Simulation summary

## FeCoPd₂ (Pmmm)
DFT (r2SCAN) results
remark: another spin order may be lower
magnetic moment: 5.84 μB per formula unit

## ZrGeO₄ (I4₁/amd)
DFT (r2SCAN) results
magnetic moment: 0.00 μB per formula unit

## Ti4CoHg (P4/mmm)
DFT (r2SCAN) results
magnetic moment: 0.28 μB per formula unit

## LuN (Fm-3m)
hybrid DFT (HSE06) results
magnetic moment: 0.00 μB per formula unit

## K₂CuAs (Cmcm)
r²SCAN+rVV10 results
magnetic moment: 0.00 μB per formula unit

## CeB3C3 (Pm-3n)
DFT (r2SCAN) results
magnetic moment: 1.00 μB per formula unit

## HgZnCl₄ (I4̄)
r²SCAN+D4 results
magnetic moment: 0.00 μB per formula unit

## BaFe2Se4 (I4/m)
DFT (r2SCAN) results
magnetic moment: 0.00 μB per formula unit

## CoNi2Ga (P4/mmm)
optB88-vdW+SOC results
magnetic moment: 1.78 μB per formula unit

## FeOCl (Pmmn)
PBE+U results
remark: in its own antiferromagnetic order
magnetic moment: 0.00 μB per formula unit

## LiScUS4 (Imma)
DFT (r2SCAN) results
magnetic moment: 2.00 μB per formula unit

## Cu₃WSe₄ (P4̄3m)
DFT (r2SCAN) results
magnetic moment: 1.00 μB per formula unit